Computed values

Formula & Symmetry & System & Functional & Remark & Result \\
\hline
Ir$_3$Si$_2$ & P$\bar{3}$m1 & - & r2SCAN meta-GGA & - & volume-normalised absorption cross-section of a small spherical particle in water over 400–700 nm 14 μm²/μm³; volume-normalised absorption cross-section of a small spherical particle in water over 700–1350 nm 9.5 μm²/μm³ \\
K3SbBr6 & P21/c & - & r2SCAN+rVV10 & - & mean Bader effective charge Q$_B$ of K 0.85 e; mean Bader effective charge Q$_B$ of Sb 1.46 e; mean Bader effective charge Q$_B$ of Br -0.67 e \\
ordered Mg$_{0.75}$Cd$_{0.125}$Zn$_{0.125}$O & C2/m & substitutional N impurity at the O site (site 3 of 4), 12.5% N & DSH & doubtful & computed largest E$_g$ near the Fermi energy 1.528 eV \\
Rb$_7$NbBi$_2$Sb$_2$ & Imma & - & r2SCAN+rVV10 & - & κ$_{lat}$ along the a axis at 300 K from the phonon Boltzmann equation in r2SCAN 0.32 W/(m·K); lattice contribution to the thermal conductivity along b at 300 K (Boltzmann transport, r2SCAN meta-GGA) 0.53 W/(m·K); κ$_L$ along c at 300 K (r2SCAN-BTE) 0.38 W/(m·K); cutoff MFP giving half of the total lattice thermal conductivity at 300 K by the BTE with the r2SCAN meta-GGA 22.5 nm; isotopically pure average lattice thermal conductivity at 300 K (r2SCAN, BTE) 0.41 W/(m·K); Γ$_{4ph}$/Γ$_{total}$ of heat-carrying phonons at 300 K (r2SCAN, BTE) 8.4 % \\
thortveitite (Sc$_2$Si$_2$O$_7$) & - & - & DD-r2SCANH & - & computed bandgap energy 8.08 eV \\
Fe$_5$Si & P$\bar{6}$2m & +1% biaxial strain in the (0001) plane & r2SCAN meta-GGA & doubtful & total energy per atom referenced to zero strain 1.885 meV/atom; mean biaxial stress (tension positive) 2.531 GPa \\
Pu$_2$F$_5$ & Ibam & - & r2SCAN meta-GGA & - & computed electronic band gap E$_g$ with SOC included 0.00 eV \\
Hf2Ta4C3As3 & C2/c & - & r2SCAN meta-GGA & - & E$_F$-referenced center of mass of the occupied As 4s partial DOS -12.01 eV; electron occupation of the 4p subshell per arsenic atom 3.7; E$_F$-referenced center of mass of the occupied As 4p partial DOS -4.02 eV \\
MgBe$_2$N$_2$ & P$\bar{3}$m1 & at 600 K & r2SCAN meta-GGA & - & median mean free path of heat-carrying phonons 9.0 nm; median group velocity of heat-carrying phonons 6.3 km s⁻¹; median lifetime of heat-carrying phonons 1.5 ps \\
TaRh2Zn & Fm-3m & - & r2SCAN meta-GGA & - & real part of the relative permittivity at 633 nm 9.4; absorptive part ε$_2$ of the complex permittivity for 633 nm light 17 \\
Ni$_2$CuAl$_3$ & P$\bar{3}$m1 & - & MACE-MPA-0 (machine-learned potential) & - & V/N 12.3 Å3/atom \\
tripod kagome Gd$_3$Mg$_2$Sb$_3$O$_{14}$ & - & - & r2SCAN meta-GGA & - & Sb NQCC (absolute value) 202 MHz; highest Sb NQR frequency 59.9 MHz \\
La$_6$RhPd$_3$ & P2$_1$/c & - & r2SCAN meta-GGA & - & principal component of the electric field gradient at the rhodium site 5.51 ×10²¹ V/m²; EFG asymmetry parameter η at the Rh site 0.28 \\
pseudowollastonite (CaSiO$_3$) & C2/c & - & r2SCAN meta-GGA & - & hole effective mass at 2 degrees from the crystallographic c direction 3.7 mₑ; m$_h$* along b 6.8 mₑ; hole effective mass m$_h$* at 2° from the (100) normal 7.6 mₑ \\
FeNi$_2$Te$_4$ & C2/m & +1% biaxial strain in the (001) plane & DFT (PBEsol) & - & lowest q = 0 optical phonon frequency ν$_{opt}$ (minus sign if imaginary) 55.73 cm⁻¹ \\
Cs$_2$NbOF$_5$ & I4mm & - & r2SCAN meta-GGA & - & average electron effective mass 30.00 mₑ \\